Computed values

PBEsol run on Ag2Ga2SeS3 (C2) finished: unit-cell volume (16 atoms) = 351.5 Å³
SevenNet-l3i5 (machine-learned potential) run on Zr₄HfC₄As (No. 139) finished: unit-cell volume = 289.0 Å³, number of atoms in the cell = 20
r²SCAN run on Cs₄PdP₂O₈ (No. 2) finished: unit-cell volume = 317.6 Å³, number of formula units Z = 1
PBE run on Ga5P4As (Imm2) finished: unit-cell volume = 427.7 Å³, number of formula units Z = 2, volume per atom = 21.38 Å³
SevenNet-0 (machine-learned potential) run on TiZrO4 (Cmmm) finished: unit-cell volume = 144.2 Å³, number of formula units Z = 2
r²SCAN run on ZrLi₂K₂Se₄ (No. 12) finished: unit-cell volume (Z = 2) = 440.5 Å³, volume per atom = 24.47 Å³
vdW-DF2 run on InCoRh₂ (No. 139) finished: unit-cell volume = 130.9 Å³, number of atoms in the cell = 8, volume per atom = 16.36 Å³
PBEsol run on pyrite-type MgSe₂ finished: unit-cell volume (12 atoms) = 265.0 Å³
HSEsol run on Cd2SnSiAs4 (I-4) finished: unit-cell volume = 405.4 Å³, number of atoms in the cell = 16, volume per atom = 25.34 Å³
optPBE-vdW run on MoKCs₂Br₃Cl₃ (No. 42) finished: unit-cell volume = 1391 Å³, number of atoms in the cell = 40
MACE-MPA-0 (machine-learned potential) run on Sr2BiNbO6 (P4/mmm) finished: unit-cell volume (10 atoms) = 155.6 Å³
PBE+U run on Mn₃NdSr₂O₉ (No. 15) finished: unit-cell volume (60 atoms) = 704.4 Å³, volume per atom = 11.74 Å³
vdW-DF-cx run on orthorhombic gallium(III) selenide finished: unit-cell volume (Z = 2) = 245.7 Å³, volume per atom = 24.57 Å³
PBE run on Pt₃IrGe₂Si₂ (No. 6) finished: unit-cell volume (Z = 1) = 126.8 Å³
r²SCAN run on Ir₂₃Ge₃O₃ (No. 2) finished: unit-cell volume = 841.0 Å³, number of atoms in the cell = 58
PBEsol run on SnZnBeSiP₄ (No. 82) finished: unit-cell volume = 307.5 Å³, number of atoms in the cell = 16
r2SCAN+rVV10 run on C16H8F3I3N2 (Pc) finished: unit-cell volume (Z = 2) = 855.7 Å³, volume per atom = 13.37 Å³
r²SCAN run on lithium tetrafluoroaurate (No. 14) finished: unit-cell volume = 165.2 Å³, number of atoms in the cell = 12, volume per atom = 13.77 Å³
r²SCAN run on BaPd2Ga (Pmmn) finished: unit-cell volume = 189.3 Å³, number of atoms in the cell = 8, volume per atom = 23.66 Å³
r2SCAN+U run on GaFe₃K₄O₈ (No. 81) finished: unit-cell volume = 249.8 Å³, number of formula units Z = 1
r2SCAN+rVV10 run on scandium(III) telluride (No. 148) finished: unit-cell volume (hexagonal axes, Z = 6) = 898.8 Å³
LDA run on Ca2AuSb (I4/mmm) finished: unit-cell volume = 194.2 Å³, number of atoms in the cell = 8, volume per atom = 24.27 Å³
r²SCAN run on avogadrite (potassium fluoroborate) finished: unit-cell volume (24 atoms) = 322.1 Å³
r²SCAN run on Mo₂Sr₂N₅ (No. 25) finished: unit-cell volume = 138.5 Å³, number of atoms in the cell = 9
PBE run on Os₂P₂NCl (No. 7) finished: unit-cell volume (12 atoms) = 170.3 Å³
r2SCAN50 run on NiSr₂BaS₄ (No. 15) (remark: not the ground state) finished: unit-cell volume (Z = 4) = 847.4 Å³
r2SCAN+U run on RuAl₂O₆ (No. 136) finished: unit-cell volume (Z = 2) = 170.5 Å³
r2SCAN+U run on Ta₂Cu₂O₇ (No. 2) finished: unit-cell volume = 287.8 Å³, number of formula units Z = 2, volume per atom = 13.08 Å³
HISS run on BiInCu (No. 186) finished: unit-cell volume (Z = 2) = 142.8 Å³, volume per atom = 23.80 Å³
r²SCAN run on spinel Ti₂LiO₄ (No. 227) finished: unit-cell volume = 588.6 Å³, number of formula units Z = 8
PET-MAD-S 1.6+D3(BJ) (machine-learned potential) run on ordered AlAs₀.₆Sb₀.₄ (No. 160) finished: unit-cell volume (hexagonal axes) = 752.9 Å³, number of atoms in the cell = 30
PBEsol run on KF (Fm-3m) finished: unit-cell volume = 149.7 Å³, number of formula units Z = 4